Simulation summary

At the DFT-r2SCAN level, a monoclinic InGa3N2As2(010) slab in Cm (t_film = 7.2 Å) shows an E_vac − E_CBM of 4.4 eV.